{"compound": "BaMn₂O₄", "space_group": "P2₁/m, #11", "method": "r²SCAN+U, at 300 K with vibrations", "volume at 300 K with vibrations by r2SCAN+U [Å³ per atom]": 14.15}
{"compound": "AlTi(BO₃)₂", "space_group": "R-3, #148", "method": "r²SCAN+U, at 300 K with vibrations", "volume at 300 K with vibrations by r2SCAN+U [Å³ per atom]": 8.78}